C2H8Mn2N2Se2 (Pbca) was studied in r2SCAN+rVV10, where its total spin moment equals 0.00 μB/formula unit.
Within r2SCAN+rVV10, Cr2HfO8 (P-1) is found to have a total spin moment of 0.00 μB/formula unit.
CuScTiO4 (C2/m) was studied in r2SCAN+U, where its total spin moment equals 0.00 μB/formula unit.
Within MS-PBEl, MnAgGa (P6_3/mmc) (remark: another spin order may be lower) is found to have a total spin moment of 3.73 μB/formula unit.
Within r2SCAN, CaMg3ScO4N (R3m) is found to have a total spin moment of 0.00 μB/formula unit.
Within r2SCAN, Th5C3H4 (Immm) is found to have a total spin moment of 0.85 μB/formula unit.
Within r2SCAN, MnVO3 (Cc) is found to have a total spin moment of 0.00 μB/formula unit.
Within r2SCAN+U, cavoite (CaV3O7) (remark: the magnetic order is undecided) is found to have a total spin moment of 0.00 μB/formula unit.
ScFe2P2 (P4/nmm) was studied in PBE, where its total spin moment equals 0.00 μB/formula unit.
BaBeSiO4 (P31c) was studied in r2SCAN+rVV10, where its total spin moment equals 0.00 μB/formula unit.
Within SCAN+rVV10, Fe5Co3 (I4/mmm) is found to have a total spin moment of 18.96 μB/formula unit.
Within r2SCAN, LaNi4Sb12 (Im-3) is found to have a total spin moment of 0.00 μB/formula unit.
Within r2SCAN+rVV10, Li5AlCl8 (Cmmm) is found to have a total spin moment of 0.00 μB/formula unit.
Na3AgS2 (R-3c) was studied in HSE06, where its total spin moment equals 0.00 μB/formula unit.
Within PBEsol, Nb2Pt3Co3 (P-4m2) (remark: another spin order may be lower) is found to have a total spin moment of 0.80 μB/formula unit.
GeAs2Se5 (C2) was studied in r2SCAN+rVV10, where its total spin moment equals 0.00 μB/formula unit.
Within r2SCAN, Sr3Ca2Ti2O7(O2)2 (C2/m) is found to have a total spin moment of 0.00 μB/formula unit.
TaRuPd4 (F-43m) was studied in HISS (remark: another spin order may be lower), where its total spin moment equals 2.00 μB/formula unit.
Within r2SCAN, Ca5La2N10 (C2/m) is found to have a total spin moment of 0.35 μB/formula unit.
GeSi64 (P-43m) was studied in r2SCAN, where its total spin moment equals 0.00 μB/formula unit.
Within r2SCAN+rVV10, LiBeN (P6_3/mmc) is found to have a total spin moment of 0.00 μB/formula unit.
FeIr4Ni2Pd (Pm) was studied in r2SCAN (remark: another spin order may be lower), where its total spin moment equals 6.52 μB/formula unit.
CaMg2CrSe4 (Fmmm) was studied in PBEsol (remark: not the ground state; doubtful: it relaxed to a cell whose proportions differ from the given one's by over 8%), where its total spin moment equals 0.00 μB/formula unit.
Within r2SCAN, Fe5Sn (P-3m1) is found to have a total spin moment of 13.06 μB/formula unit.
MnCoPd3Ni3 (P-4m2) was studied in PBEsol (remark: not the ground state), where its total spin moment equals 0.36 μB/formula unit.
Within r2SCAN, Mn4Fe5 (I4/mmm) is found to have a total spin moment of 12.91 μB/formula unit.
W2O3I4 (C2/m) was studied in r2SCAN+D4 (remark: the magnetic order is undecided), where its total spin moment equals 0.23 μB/formula unit.
Within r2SCAN, NdWN3 (Pna2_1) (remark: 4f moments left out) is found to have a total spin moment of 0.00 μB/formula unit.
Li4TiGeO6 (Cm) was studied in r2SCAN, where its total spin moment equals 0.00 μB/formula unit.
Cs2HgSiTe4 (P2/c) was studied in r2SCAN+rVV10, where its total spin moment equals 0.00 μB/formula unit.
Within PBE+U, Na4MgMn3F12 (Cmmm) (remark: another spin order may be lower) is found to have a total spin moment of 5.0 μB/formula unit.
Within r2SCAN, Lu3Sc2Ga3O12 garnet is found to have a total spin moment of 0.00 μB/formula unit.